Formula, Space group, Case, Theory, Remark, Result, lab value
Fe4Pd5Cu, P4/mmm, -, r²SCAN, -, net magnetization 1.42 Bohr magnetons per atom, -
orthorhombic GaTeBr, Cmc2_1, -, r²SCAN+rVV10, -, convex hull distance ΔE_hull 0.0 meV atom⁻¹; cohesive energy (E_coh) 3.01 eV/atom; density 4.97 g/cc; formation energy per atom including spin-orbit coupling -0.665 eV/atom, GaTeBr (phase not stated): density = 4.83 g/cm³
orthorhombic HfCuGe, Pnma, -, r²SCAN, -, bulk modulus B_0 153 GPa, -
tetragonal RuLiZn2, P4/mmm, -, HSE, without LO-TO splitting, highest optical phonon frequency at Γ 396 cm-1, -
tetragonal Mn2WSi, P4/mmm, -, r²SCAN, -, DOS at E_F with SOC 0.24 per eV per atom; SOC-corrected cohesive energy 4.74 eV/atom, -
cubic Rb2HgF6, Fm-3m, -, r²SCAN, -, convex hull distance ΔE_hull 22 meV atom⁻¹; cohesive energy (E_coh) 2.79 eV/atom; density 4.91 g/cc; formation energy per atom including spin-orbit coupling -2.002 eV/atom, -
CuCr2O4, I41/amd, "(101) surface, ending in half a plane of Cr over Cu, from the bulk band edges", HSE, -, surface ionization potential (IP) 5.40 eV, -
Heusler Co2VAl, -, "(111) facet, top layer V, then Co", r²SCAN, -, E_vac − E_F 3.39 eV, -
trigonal NaPtNpO6, P-31c, -, r²SCAN shifted to the HSE06 gap, -, refractive index in the long-wavelength limit 2.31; high-frequency dielectric constant ε_∞ 5.32; n(589 nm) 2.49; Δn(λ → ∞) 0.406; birefringence value (Δn) at λ = 589 nm 0.526; direct-transition absorption onset at α = 1 × 10⁴ cm⁻¹ 2.43 eV, -
hexagonal NaSrAs, P-62m, -, r²SCAN+rVV10, -, per-atom electron population of the occupied As(4s) states 1.8; normalized first moment of the occupied As 4s projected density of states about the VBM -9.20 eV; per-atom electron population of the occupied As(4p) states 4.9; normalized first moment of the occupied As 4p projected density of states about the VBM -1.11 eV, -
LaSc0.25Al0.75O3/LaSc0.5Al0.5O3 heterostructure grown on LaSc0.5Al0.5O3(001), -, -, a dielectric-dependent hybrid with spin–orbit coupling, this method failed a lab check: barrier for electrons, electron barrier from LaSc0.25Al0.75O3 into LaSc0.5Al0.5O3 0.258 eV, -
LaAu4Al3, P4/mmm, on the lattice of LaAu4Ga3, HSE, doubtful, "near-Fermi-level density of states (DOS, window half-width ≈ 0.2 eV) 0.453 states/eV per atom", -
Ba3Au2In3, Cmcm, -, r²SCAN, -, Ba-5d N(E_F) per eV per Ba atom 0.64; Au-5d N(E_F) per eV per Au atom 0.090; In-5s N(E_F) per eV per In atom 0.039; In-5p N(E_F) per eV per In atom 0.82, -
orthorhombic SrCaZnSbAs, Cmc2_1, hole-type charge carriers, HSE06 with spin–orbit coupling, -, maximum PF/τ at 300 K 3.1 ×10¹⁰ W/(m K² s); maximum PF/τ at 600 K 10 ×10¹⁰ W/(m K² s); maximum PF/τ at 900 K 19 ×10¹⁰ W/(m K² s), -
Cr3Si, Pm-3n, -3.6% biaxial strain in the (001) plane, GGA-PBEsol, -, lowest zone-centre optic mode frequency (negative when imaginary) 223.8 cm-1, -
monoclinic Hf4Zr3C2N5, Cm, "point defect P_C (next to 3 Hf and 3 Zr), 1-in-6 replacement", GGA-PBEsol, -, substitution energy 0.98 eV, -
trigonal WMo3S4Se2Te2, P3m1, "P3m1 site ordering, fraction of unlike pairs = 8%", r²SCAN+D3(BJ), -, cell volume per atom 20.2 Å3/atom, -
hexagonal CaTa4O11, P6_322, at T = 300 K, r²SCAN, -, median mean free path of heat-carrying phonons 20 nm; median group velocity v_g of the heat carriers 2.8 km s⁻¹; median lifetime of heat-carrying phonons 5.9 ps, -
β-Al0.75In0.5Ga0.75O3/β-Al1.25In0.25Ga0.5O3 heterostructure grown on β-Ga2O3(−201), -, -, a dielectric-dependent hybrid with spin–orbit coupling, -, electron barrier from β-Al0.75In0.5Ga0.75O3 into β-Al1.25In0.25Ga0.5O3 0.550 eV; calculated energy gap of β-Al0.75In0.5Ga0.75O3 4.969 eV; calculated energy gap of β-Al1.25In0.25Ga0.5O3 5.958 eV, -
RbH2Cl3, C2/c, -, r²SCAN, -, convex hull distance ΔE_hull 2 meV atom⁻¹; cohesive energy (E_coh) 2.72 eV/atom; density 2.23 g/cc, -
cubic Sr2NiCmO6, Fm-3m, -, r²SCAN+U, -, shortest Ni–O bond length 1.96 Å; nearest-neighbour distance d(Cm–O) 2.08 Å; shortest Sr–O bond length 2.85 Å, -
tetragonal V3Mn2Ru, P4/mmm, 99Ru nuclear gamma resonance (NGR) spectrum, r²SCAN, -, "δ_IS (Ru, rel. to Ru metal) 0.09 mm/s; nuclear quadrupole coupling constant of ruthenium 0.18 mm/s; electric field gradient (EFG) V_zz at ruthenium nuclei 2.33 ×10²¹ V/m²; EFG asymmetry parameter η at the Ru site 0.00", -
Pt (100) (Fm-3m) deposited on CaZrO3 (010) (Pnma), -, -, r²SCAN+rVV10, -, shortest interatomic distance across the interface 2.05 Å; interface dipole 1.29 eV, -
tetragonal LaSnO, P4/nmm, -, HSE, -, heat of formation -2.27 eV/atom, -